Calculated properties

## Mg4O5V in R-3m, rhombohedral, temperature: 300
Boltzmann equation in PET-OMat, on a structure that the potential relaxed and DFT didn't results
mean phonon thermal conductivity κph at 300 K from the Peierls-Boltzmann equation with a learned interatomic potential: 19.68 W/m-K
directionally averaged lattice thermal conductivity κL of the isotopically pure crystal at 300 K from the phonon BTE with an ML potential: 21.08 W/m-K
phonon ⟨Γ/ω⟩ at 300 K (MLIP, BTE): 0.89 %
four-phonon scattering fraction for heat-carrying phonons at 300 K (BTE, MLIP): 10.3 %
MFP below which phonons contribute 50% of κ_lat at 300 K (ML potential, BTE): 18.1 nm

## RuBe4Si in F-43m, temperature: 300
Boltzmann equation in PET-MAD, on a structure that the potential relaxed and DFT didn't results
remark: without scattering by electrons
mean phonon thermal conductivity κph at 300 K from the Peierls-Boltzmann equation with a learned interatomic potential: 19.56 W/m-K
lattice thermal conductivity (LTC) along the highest-LTC direction, MLFF-based BTE, 300 K: 19.56 W/m-K
lattice contribution to the thermal conductivity at 300 K, minimized over direction (Boltzmann equation, ML interatomic potential): 19.56 W/m-K
max/min LTC anisotropy at 300 K (MLIP-BTE): 1.00
directionally averaged lattice thermal conductivity κL of the isotopically pure crystal at 300 K from the phonon BTE with an ML potential: 20.37 W/m-K
κL along a at 300 K (MLIP, BTE): 19.56 W/m-K